Calculations on triclinic Au₄Se₄Br₃F (P1) with r²SCAN yield a unit cell volume of 340.3 Å³, a number of formula units Z of 1 and a volume per atom of 28.36 Å³.
With HSE, we obtain for LaAu4Cd3 (P4/mmm) a cell volume of 189.4 Å³ and a number of formula units Z of 1.
Calculations on tetragonal Ag₄CuAuV₂Te₈ (I4̄m2) with r²SCAN yield a unit-cell volume (32 atoms) of 993.8 Å³.
With r²SCAN, we obtain for cubic ScHfOsIr (F4̄3m) a conventional cell volume (16 atoms) of 269.1 Å³.
With GGA-PBEsol, we obtain for orthorhombic ordered InAs₀.₂₅Sb₀.₇₅ (Amm2) a unit cell volume of 527.7 Å³, a number of atoms in the cell of 16 and a volume per atom of 32.98 Å³.
Calculations on As2YB3N6 (P3m1) with GFN1-xTB (tight binding) (remark: doubtful: it relaxed to a cell whose proportions differ from the given one's by over 8%) yield a unit cell volume (12 atoms) of 131.8 Å³.
With PBE+U, we obtain for rhombohedral Cs₂AgMn₃F₁₂ (R3̄m) a volume of the conventional unit cell (hexagonal axes) of 942.8 Å³ and a number of formula units Z of 3.
Calculations on monoclinic ScInSe₂O₆F₂ (Pm) with SevenNet-0 (machine-learned potential) yield a unit cell volume (Z = 1) of 182.8 Å³ and a volume per atom of 15.24 Å³.
With r²SCAN, we obtain for D022 TaNi3 (I4/mmm) a unit-cell volume (Z = 2) of 96.08 Å³.
Calculations on orthorhombic Rb₃LiPb₄ (Cmcm) with GGA-PBE yield a cell volume V of 1311 Å³ and a number of formula units Z of 4.
Calculations on monoclinic InAl₂GaP₂Sb₂ (Pm) with GGA-PBEsol yield a conventional cell volume of 204.7 Å³ and a number of formula units Z of 1.
Calculations on monoclinic Na₂Ti₇V₂O₁₉ (C2/m) with PBE+U yield a volume of the unit cell of 715.2 Å³ and a number of formula units Z of 2.
With GGA-PBE, we obtain for 2H-CuInO₂ a volume of the unit cell (8 atoms) of 116.0 Å³ and a volume per atom of 14.50 Å³.
Calculations on triclinic Mn₁₃Fe₁₁O₃₂ (P1̄) with r2SCAN+U yield a conventional cell volume (56 atoms) of 623.3 Å³.
Calculations on monoclinic CaCu₂SnO₄ (C2/m) with r²SCAN yield a unit-cell volume (Z = 2) of 227.2 Å³.
With OFR2, we obtain for L12 Ni3Sn (Pm-3m) a conventional cell volume of 49.75 Å³, a number of atoms in the cell of 4 and a volume per atom of 12.44 Å³.